Within GGA-PBEsol, InGaAsP [#160] is found to have a volume of the unit cell (hexagonal axes) of 288.4 Å³ and a number of formula units Z of 3.